{"formula": "KTc(SO4)2", "sg": "R-3", "xc": "r²SCAN", "Tc magnetic moment [μ_B]": 1.23}
{"formula": "CuPtCrO6", "sg": "No. 163", "xc": "r²SCAN", "Cu magnetic moment [μ_B]": 0.87, "Pt magnetic moment [μ_B]": 0.25, "Cr magnetic moment [μ_B]": -1.46, "O magnetic moment [μ_B]": 0.25}